rhombohedral Ca₄CePu₃N₈ in No. 166 by r2SCAN meta-GGA -> mean Bader charge on calcium atoms 1.46 e, mean Bader charge on cerium atoms 1.95 e, mean Bader charge on plutonium atoms 2.00 e, mean Bader charge on nitrogen atoms -1.72 e